DFT results

CsCl-type CuBe / r²SCAN / highest phonon energy 60 meV
TaRu3 (P-6m2) / PBEsol with spin–orbit coupling / highest phonon energy 32 meV
Er2CdGe2 (P4/mbm) / r²SCAN / highest phonon energy 31 meV
SrRh2As2 (P2_1/c) / PBEsol / highest phonon energy 34 meV
cubic SiP2 / r²SCAN / highest phonon energy 62 meV
Ba4PtGa3 (Pmm2) / PBEsol with spin–orbit coupling / highest phonon energy 25 meV